Crystal, Symmetry, Case, Theory, Remark, Result
InO3Ta, C2/m, conduction electrons, r²SCAN with spin–orbit coupling, -, Seebeck coefficient S at T = 900 K and doping concentration 1e+18 cm⁻³ -668 μV K⁻¹; Seebeck coefficient S at T = 900 K and doping concentration 1e+19 cm⁻³ -470 μV K⁻¹; Seebeck coefficient S at T = 900 K and doping concentration 1e+20 cm⁻³ -277 μV K⁻¹; Seebeck coefficient S at T = 900 K and doping concentration 1e+21 cm⁻³ -112 μV K⁻¹
N3PSr2, Cmce, holes, HSE06 with spin–orbit coupling, -, Seebeck coefficient S at T = 900 K and doping concentration 1e+18 cm⁻³ 712 μV K⁻¹; Seebeck coefficient S at T = 900 K and doping concentration 1e+19 cm⁻³ 514 μV K⁻¹; Seebeck coefficient S at T = 900 K and doping concentration 1e+20 cm⁻³ 319 μV K⁻¹; Seebeck coefficient S at T = 900 K and doping concentration 1e+21 cm⁻³ 142 μV K⁻¹
LiScP2O7 (lithium scandium pyrophosphate), P21, holes, HSE06 with spin–orbit coupling, "The holes are so heavy that they may hop rather than move in bands, which the calculation assumes", Seebeck coefficient S at T = 900 K and doping concentration 1e+18 cm⁻³ 826 μV K⁻¹; Seebeck coefficient S at T = 900 K and doping concentration 1e+19 cm⁻³ 627 μV K⁻¹; Seebeck coefficient S at T = 900 K and doping concentration 1e+20 cm⁻³ 428 μV K⁻¹; Seebeck coefficient S at T = 900 K and doping concentration 1e+21 cm⁻³ 226 μV K⁻¹
MgRuSn4, I4/mcm, conduction electrons, HSE06 with spin–orbit coupling, -, Seebeck coefficient S at T = 900 K and doping concentration 1e+18 cm⁻³ 1 μV K⁻¹; Seebeck coefficient S at T = 900 K and doping concentration 1e+19 cm⁻³ 1 μV K⁻¹; Seebeck coefficient S at T = 900 K and doping concentration 1e+20 cm⁻³ -1 μV K⁻¹; Seebeck coefficient S at T = 900 K and doping concentration 1e+21 cm⁻³ -16 μV K⁻¹
La2MgO4, Cmce, holes, r²SCAN with spin–orbit coupling, -, Seebeck coefficient S at T = 900 K and doping concentration 1e+18 cm⁻³ 875 μV K⁻¹; Seebeck coefficient S at T = 900 K and doping concentration 1e+19 cm⁻³ 677 μV K⁻¹; Seebeck coefficient S at T = 900 K and doping concentration 1e+20 cm⁻³ 479 μV K⁻¹; Seebeck coefficient S at T = 900 K and doping concentration 1e+21 cm⁻³ 284 μV K⁻¹
NbO6ScSr2, P21/c, holes, r²SCAN with spin–orbit coupling, -, Seebeck coefficient S at T = 900 K and doping concentration 1e+18 cm⁻³ 886 μV K⁻¹; Seebeck coefficient S at T = 900 K and doping concentration 1e+19 cm⁻³ 688 μV K⁻¹; Seebeck coefficient S at T = 900 K and doping concentration 1e+20 cm⁻³ 490 μV K⁻¹; Seebeck coefficient S at T = 900 K and doping concentration 1e+21 cm⁻³ 291 μV K⁻¹
Mg3MoN4, C2/m, conduction electrons, HSE06 with spin–orbit coupling, -, Seebeck coefficient S at T = 900 K and doping concentration 1e+18 cm⁻³ -721 μV K⁻¹; Seebeck coefficient S at T = 900 K and doping concentration 1e+19 cm⁻³ -523 μV K⁻¹; Seebeck coefficient S at T = 900 K and doping concentration 1e+20 cm⁻³ -327 μV K⁻¹; Seebeck coefficient S at T = 900 K and doping concentration 1e+21 cm⁻³ -147 μV K⁻¹
H2O8Se2Zn, P21/c, holes, HSE06 with spin–orbit coupling, "The holes are so heavy that they may hop rather than move in bands, which the calculation assumes", Seebeck coefficient S at T = 900 K and doping concentration 1e+18 cm⁻³ 845 μV K⁻¹; Seebeck coefficient S at T = 900 K and doping concentration 1e+19 cm⁻³ 647 μV K⁻¹; Seebeck coefficient S at T = 900 K and doping concentration 1e+20 cm⁻³ 448 μV K⁻¹; Seebeck coefficient S at T = 900 K and doping concentration 1e+21 cm⁻³ 252 μV K⁻¹
alpha-TiNI, Pmmn, holes, HSE06 with spin–orbit coupling, -, Seebeck coefficient S at T = 900 K and doping concentration 1e+18 cm⁻³ 81 μV K⁻¹; Seebeck coefficient S at T = 900 K and doping concentration 1e+19 cm⁻³ 317 μV K⁻¹; Seebeck coefficient S at T = 900 K and doping concentration 1e+20 cm⁻³ 227 μV K⁻¹; Seebeck coefficient S at T = 900 K and doping concentration 1e+21 cm⁻³ 132 μV K⁻¹
F8O2SrV2, C2/m, conduction electrons, HSE06 with spin–orbit coupling, "The electrons are so heavy that they may hop rather than move in bands, which the calculation assumes", Seebeck coefficient S at T = 900 K and doping concentration 1e+18 cm⁻³ -848 μV K⁻¹; Seebeck coefficient S at T = 900 K and doping concentration 1e+19 cm⁻³ -650 μV K⁻¹; Seebeck coefficient S at T = 900 K and doping concentration 1e+20 cm⁻³ -451 μV K⁻¹; Seebeck coefficient S at T = 900 K and doping concentration 1e+21 cm⁻³ -250 μV K⁻¹
Sr2Ca2BiSbO, I4mm, electrons, HSE06 with spin–orbit coupling, -, Seebeck coefficient S at T = 900 K and doping concentration 1e+18 cm⁻³ -468 μV K⁻¹; Seebeck coefficient S at T = 900 K and doping concentration 1e+19 cm⁻³ -285 μV K⁻¹; Seebeck coefficient S at T = 900 K and doping concentration 1e+20 cm⁻³ -123 μV K⁻¹
Ag2CdSiS4, Pmn21, electrons, HSE06 with spin–orbit coupling, -, Seebeck coefficient S at T = 900 K and doping concentration 1e+18 cm⁻³ -451 μV K⁻¹; Seebeck coefficient S at T = 900 K and doping concentration 1e+19 cm⁻³ -258 μV K⁻¹; Seebeck coefficient S at T = 900 K and doping concentration 1e+20 cm⁻³ -99 μV K⁻¹
AlGaSb2, R3m, holes, HSE06 with spin–orbit coupling, -, Seebeck coefficient S at T = 900 K and doping concentration 1e+18 cm⁻³ 528 μV K⁻¹; Seebeck coefficient S at T = 900 K and doping concentration 1e+19 cm⁻³ 373 μV K⁻¹; Seebeck coefficient S at T = 900 K and doping concentration 1e+20 cm⁻³ 192 μV K⁻¹; Seebeck coefficient S at T = 900 K and doping concentration 1e+21 cm⁻³ 74 μV K⁻¹
Ba2OSe, P4/nmm, holes, r²SCAN with spin–orbit coupling, -, Seebeck coefficient S at T = 900 K and doping concentration 1e+18 cm⁻³ 784 μV K⁻¹; Seebeck coefficient S at T = 900 K and doping concentration 1e+19 cm⁻³ 586 μV K⁻¹; Seebeck coefficient S at T = 900 K and doping concentration 1e+20 cm⁻³ 389 μV K⁻¹; Seebeck coefficient S at T = 900 K and doping concentration 1e+21 cm⁻³ 197 μV K⁻¹
Cu2Ga2S3Se, C2, conduction electrons, r²SCAN with spin–orbit coupling, -, Seebeck coefficient S at T = 900 K and doping concentration 1e+18 cm⁻³ -409 μV K⁻¹; Seebeck coefficient S at T = 900 K and doping concentration 1e+19 cm⁻³ -221 μV K⁻¹; Seebeck coefficient S at T = 900 K and doping concentration 1e+20 cm⁻³ -86 μV K⁻¹
β-magnesium silver antimonide, -, holes, HSE06 with spin–orbit coupling, -, Seebeck coefficient S at T = 900 K and doping concentration 1e+18 cm⁻³ 15 μV K⁻¹; Seebeck coefficient S at T = 900 K and doping concentration 1e+19 cm⁻³ 16 μV K⁻¹; Seebeck coefficient S at T = 900 K and doping concentration 1e+20 cm⁻³ 17 μV K⁻¹; Seebeck coefficient S at T = 900 K and doping concentration 1e+21 cm⁻³ 28 μV K⁻¹
BaGa4O7, Pmn21, conduction electrons, r²SCAN with spin–orbit coupling, -, Seebeck coefficient S at T = 900 K and doping concentration 1e+18 cm⁻³ -506 μV K⁻¹; Seebeck coefficient S at T = 900 K and doping concentration 1e+19 cm⁻³ -310 μV K⁻¹; Seebeck coefficient S at T = 900 K and doping concentration 1e+20 cm⁻³ -134 μV K⁻¹
DyH3, P-3c1, holes, HSE06 hybrid DFT, -, Seebeck coefficient S at T = 900 K and doping concentration 1e+18 cm⁻³ 45 μV K⁻¹; Seebeck coefficient S at T = 900 K and doping concentration 1e+19 cm⁻³ 164 μV K⁻¹; Seebeck coefficient S at T = 900 K and doping concentration 1e+20 cm⁻³ 123 μV K⁻¹
Al3As4In, P-43m, conduction electrons, r²SCAN with spin–orbit coupling, -, Seebeck coefficient S at T = 900 K and doping concentration 1e+18 cm⁻³ -657 μV K⁻¹; Seebeck coefficient S at T = 900 K and doping concentration 1e+19 cm⁻³ -460 μV K⁻¹; Seebeck coefficient S at T = 900 K and doping concentration 1e+20 cm⁻³ -269 μV K⁻¹; Seebeck coefficient S at T = 900 K and doping concentration 1e+21 cm⁻³ -117 μV K⁻¹
BaHfO6SnSr, F-43m, holes, r²SCAN with spin–orbit coupling, -, Seebeck coefficient S at T = 900 K and doping concentration 1e+18 cm⁻³ 841 μV K⁻¹; Seebeck coefficient S at T = 900 K and doping concentration 1e+19 cm⁻³ 643 μV K⁻¹; Seebeck coefficient S at T = 900 K and doping concentration 1e+20 cm⁻³ 444 μV K⁻¹; Seebeck coefficient S at T = 900 K and doping concentration 1e+21 cm⁻³ 246 μV K⁻¹
CaF12Sb2, P-1, holes, r²SCAN with spin–orbit coupling, "The holes are so heavy that they may hop rather than move in bands, which the calculation assumes", Seebeck coefficient S at T = 900 K and doping concentration 1e+18 cm⁻³ 956 μV K⁻¹; Seebeck coefficient S at T = 900 K and doping concentration 1e+19 cm⁻³ 758 μV K⁻¹; Seebeck coefficient S at T = 900 K and doping concentration 1e+20 cm⁻³ 560 μV K⁻¹; Seebeck coefficient S at T = 900 K and doping concentration 1e+21 cm⁻³ 361 μV K⁻¹
BaGaO7ScZn3, P63mc, conduction electrons, r²SCAN with spin–orbit coupling, -, Seebeck coefficient S at T = 900 K and doping concentration 1e+18 cm⁻³ -503 μV K⁻¹; Seebeck coefficient S at T = 900 K and doping concentration 1e+19 cm⁻³ -308 μV K⁻¹; Seebeck coefficient S at T = 900 K and doping concentration 1e+20 cm⁻³ -134 μV K⁻¹
AlTaO4, C2/m, holes, r²SCAN with spin–orbit coupling, -, Seebeck coefficient S at T = 900 K and doping concentration 1e+18 cm⁻³ 850 μV K⁻¹; Seebeck coefficient S at T = 900 K and doping concentration 1e+19 cm⁻³ 652 μV K⁻¹; Seebeck coefficient S at T = 900 K and doping concentration 1e+20 cm⁻³ 454 μV K⁻¹; Seebeck coefficient S at T = 900 K and doping concentration 1e+21 cm⁻³ 259 μV K⁻¹
Sr8P5F, I-4, holes, r²SCAN with spin–orbit coupling, -, Seebeck coefficient S at T = 900 K and doping concentration 1e+18 cm⁻³ 692 μV K⁻¹; Seebeck coefficient S at T = 900 K and doping concentration 1e+19 cm⁻³ 496 μV K⁻¹; Seebeck coefficient S at T = 900 K and doping concentration 1e+20 cm⁻³ 300 μV K⁻¹; Seebeck coefficient S at T = 900 K and doping concentration 1e+21 cm⁻³ 116 μV K⁻¹
GaLaO5Sr2, Fmmm, conduction electrons, HSE06 with spin–orbit coupling, -, Seebeck coefficient S at T = 900 K and doping concentration 1e+18 cm⁻³ -736 μV K⁻¹; Seebeck coefficient S at T = 900 K and doping concentration 1e+19 cm⁻³ -538 μV K⁻¹; Seebeck coefficient S at T = 900 K and doping concentration 1e+20 cm⁻³ -339 μV K⁻¹; Seebeck coefficient S at T = 900 K and doping concentration 1e+21 cm⁻³ -140 μV K⁻¹
LaSeF (lanthanum fluoride selenide), P63/mmc, conduction electrons, HSE06 with spin–orbit coupling, -, Seebeck coefficient S at T = 900 K and doping concentration 1e+18 cm⁻³ -511 μV K⁻¹; Seebeck coefficient S at T = 900 K and doping concentration 1e+19 cm⁻³ -315 μV K⁻¹; Seebeck coefficient S at T = 900 K and doping concentration 1e+20 cm⁻³ -141 μV K⁻¹
Ba2CaSnS4, P2/m, electrons, HSE06 with spin–orbit coupling, -, Seebeck coefficient S at T = 900 K and doping concentration 1e+18 cm⁻³ -656 μV K⁻¹; Seebeck coefficient S at T = 900 K and doping concentration 1e+19 cm⁻³ -458 μV K⁻¹; Seebeck coefficient S at T = 900 K and doping concentration 1e+20 cm⁻³ -265 μV K⁻¹; Seebeck coefficient S at T = 900 K and doping concentration 1e+21 cm⁻³ -106 μV K⁻¹
YPtAs, P63/mmc, holes, r²SCAN with spin–orbit coupling, "The undoped crystal's own electrons and holes change the coefficient by 10 μV/K or more up to 10²¹ per cm³ at 300 K, up to 10²¹ at 600 K and up to 10²¹ at 900 K, and the second set's often at heavier doping and lower temperature too. Those values, of which some even have their sign reversed, hang on the overlap, and on giving electrons and holes the same relaxation time. r2SCAN can close a real gap", Seebeck coefficient S at T = 900 K and doping concentration 1e+18 cm⁻³ -15 μV K⁻¹; Seebeck coefficient S at T = 900 K and doping concentration 1e+19 cm⁻³ -15 μV K⁻¹; Seebeck coefficient S at T = 900 K and doping concentration 1e+20 cm⁻³ -15 μV K⁻¹; Seebeck coefficient S at T = 900 K and doping concentration 1e+21 cm⁻³ -14 μV K⁻¹
Ca3InP3, Pnma, holes, r²SCAN with spin–orbit coupling, -, Seebeck coefficient S at T = 900 K and doping concentration 1e+18 cm⁻³ 637 μV K⁻¹; Seebeck coefficient S at T = 900 K and doping concentration 1e+19 cm⁻³ 441 μV K⁻¹; Seebeck coefficient S at T = 900 K and doping concentration 1e+20 cm⁻³ 251 μV K⁻¹; Seebeck coefficient S at T = 900 K and doping concentration 1e+21 cm⁻³ 102 μV K⁻¹
Ga2S4Te, I4/m, conduction electrons, HSE06 with spin–orbit coupling, -, Seebeck coefficient S at T = 900 K and doping concentration 1e+18 cm⁻³ -723 μV K⁻¹; Seebeck coefficient S at T = 900 K and doping concentration 1e+19 cm⁻³ -525 μV K⁻¹; Seebeck coefficient S at T = 900 K and doping concentration 1e+20 cm⁻³ -329 μV K⁻¹; Seebeck coefficient S at T = 900 K and doping concentration 1e+21 cm⁻³ -144 μV K⁻¹
F6GaY, Fm-3m, conduction electrons, HSE06 with spin–orbit coupling, -, Seebeck coefficient S at T = 900 K and doping concentration 1e+18 cm⁻³ -570 μV K⁻¹; Seebeck coefficient S at T = 900 K and doping concentration 1e+19 cm⁻³ -373 μV K⁻¹; Seebeck coefficient S at T = 900 K and doping concentration 1e+20 cm⁻³ -185 μV K⁻¹
HfO5Y2, Cmcm, holes, HSE06 with spin–orbit coupling, -, Seebeck coefficient S at T = 900 K and doping concentration 1e+18 cm⁻³ 790 μV K⁻¹; Seebeck coefficient S at T = 900 K and doping concentration 1e+19 cm⁻³ 592 μV K⁻¹; Seebeck coefficient S at T = 900 K and doping concentration 1e+20 cm⁻³ 394 μV K⁻¹; Seebeck coefficient S at T = 900 K and doping concentration 1e+21 cm⁻³ 201 μV K⁻¹